Simulation summary

β-gallium telluride, hole carriers / HSE06 + SOC / peak thermoelectric power factor per relaxation time at 300 K 3.0 ×10¹⁰ W/(m K² s) / peak thermoelectric power factor per relaxation time at 600 K 8.1 ×10¹⁰ W/(m K² s)
Sn(AsO4)F (#62), hole carriers / HSE06 + SOC / peak thermoelectric power factor per relaxation time at 300 K 9.3 ×10¹⁰ W/(m K² s) / peak thermoelectric power factor per relaxation time at 600 K 14 ×10¹⁰ W/(m K² s) / peak thermoelectric power factor per relaxation time at 900 K 15 ×10¹⁰ W/(m K² s)
Al4SbAs3 (#215), conduction-band electrons / HSE06 + SOC / maximum power factor divided by relaxation time at 900 K with a Seebeck coefficient magnitude of at least 100 μV/K 9.0 ×10¹⁰ W/(m K² s)
Bi2MgTe4 (#166), hole carriers / r2SCAN + SOC (remark: The undoped crystal's own electrons and holes change the coefficient by 10 μV/K or more up to 10¹⁹ per cm³ at 600 K and up to 10²⁰ at 900 K, and the second set's often at heavier doping and lower temperature too. Those values, of which some even have their sign reversed, hang on the gap, and on giving electrons and holes the same relaxation time. r2SCAN usually makes a gap too narrow. HSE06 gives these bands a gap of 0.32 eV) / peak thermoelectric power factor per relaxation time at 300 K 14 ×10¹⁰ W/(m K² s)